1. CaCd3Zn2N2As2 in Pm: r2SCAN meta-GGA average bond length from Ca to its 2 closest atoms 2.398 Å, average bond length from Cd to its 2 closest atoms 2.433 Å